Simulation summary

HfSe3 (P21/m), scheme: MBD-FI, parts: layers by HSE06+MBD-FI (on r2SCAN+rVV10's structures) -> exfoliation energy in HSE06+MBD-FI 17.1 meV/Å²
RbEuO2 (R-3m) by hybrid DFT (HSE06) -> computed band gap 3.18 eV
Na3Y2CrO6 (C2/m) by r2SCAN+U shifted to the HSE06 gap -> onset of direct absorption at 1 per μm 4.98 eV, computed onset above band gap 0.18 eV, onset of direct absorption at 10 per μm 6.13 eV, direct absorption at 589 nm 0.00 per μm, efficiency of an ideal solar cell 0.5 μm thick by direct absorption 0.0 %
ZrPt2Se6 (C2/m), +1.2% biaxial strain in the (001) plane by HSE06+D3 -> computed band gap 1.03 eV
Mg3Pt12Sb (P4/mmm) by DFT (r2SCAN) -> reflectance (450 nm) 60 %, reflectance (550 nm) 63 %, reflectance (633 nm) 65 %, reflectance (650 nm) 65 %
monoclinic HfO2 (P21/c), Lu on Hf's site next to Ta on Hf's site by hybrid DFT (HSE06) -> net spin moment (charge +1) 1 μB, net spin moment (charge 0) 0 μB, net spin moment (charge -1) 1 μB, net spin moment (charge -2) 2 μB
Ca2ScGaTe5 (Cmc21) by r2SCAN+rVV10 -> electron density of states mass 0.59 m_e, effective density of conduction states at 300 K 1.1e+19 per cm³, distance to the next conduction band 0.13 eV, hole mass 0.63 m_e, hole density of states mass 0.81 m_e, effective density of valence states at 300 K 1.8e+19 per cm³
K4CdCl6 (R-3c) by r2SCAN+rVV10 -> energy above hull 0.0 meV/atom, cohesive energy 3.25 eV/atom, density 2.61 g/cm³ [experimental value: density = 2.655 g/cm³ (single crystal, 293 K, flotation)]
Mg2PtIn (P63/mmc) by DFT (r2SCAN) -> computed band gap with spin-orbit coupling 0.00 eV
HfTiSn (P-62m) by DFT (r2SCAN) -> states at the Fermi level 0.52 per eV per atom
Y2Ru3Ga5 (Ibam) by DFT (r2SCAN) -> net magnetic moment 0.05 μB per atom
FeTi(PO4)2 (P21/m) by r2SCAN+U -> electron mass (along a) 5.9 m_e, electron mass (along b) 10 m_e
CdPu2O8 (C2/m) by DFT (r2SCAN) -> nearest neighbours (Pu–O) 1.76 Å, nearest neighbours (Cd–O) 2.27 Å
TiN by DFT (r2SCAN) -> plasma energy 7.9 eV, root mean square Fermi speed 0.74 ×10⁶ m/s, states of both spins at Fermi level 0.41 per eV per atom, electron phonon coupling lambda 0.75, transport electron phonon coupling 1.03, phonon energy below which half of the transport coupling lies 29 meV [experimental value: plasma energy = 7 eV]
Sr6As2PSe (P21/c) by r2SCAN+rVV10 -> mean Bader charge (Sr) 1.36 e, mean Bader charge (As) -2.17 e, mean Bader charge (P) -2.16 e, mean Bader charge (Se) -1.66 e
In4BSb5 (Imm2), -0.5% biaxial strain in the (001) plane by HSE03 -> computed band gap 0.00 eV
CaCuBi (P63/mmc) by DFT (r2SCAN) -> shear modulus 32 GPa, Young's modulus 79 GPa
Bi3O4Cl (P4/mmm) by AM05 -> computed smallest direct gap 1.553 eV
Pb2ZnS3 (I4/mmm) by MACE-MPA-0 (machine-learned potential) -> lowest optical phonon at the zone centre (negative if imaginary) -135.8 cm⁻¹
Hg2GeSe4 (I-4) by r2SCAN and r2SCAN+rVV10 (remark: signs depend on the cell's orientation) -> electrons' part of the Pockels coefficient (r63) -5.15 pm/V, electrons' part of the Pockels coefficient (r41) -5.55 pm/V, electrons' part of the Pockels coefficient (r51) 1.79 pm/V, electrons' part of the Pockels coefficient (r13) 1.66 pm/V
ErGa6 (P4/nbm) by DFT (r2SCAN) -> states at the Fermi level 0.16 per eV per atom
Ti4Zn2CN (P-3m1) by DFT (r2SCAN) -> wavelength (dip in reflectance) 550 nm, reflectance (dip in reflectance) 43 %
AgMnO4 (P21/c), oxygen self-interstitial (O(i)) by r2SCAN with HSE06 band edges -> transition level above valence band (+1/0) 0.60 eV, transition level below conduction band (+1/0) 0.83 eV, transition level above valence band (0/-1) 1.26 eV, transition level below conduction band (0/-1) 0.18 eV
amorphous Ge21As48Se31 (at.%) by r2SCAN+rVV10 (remark: a learned potential made the glass) -> density 4.628 g/cm³, Young's modulus 26.297 GPa, mean coordination 2.887, mean bond length 2.450 Å, formation energy -0.018 eV/atom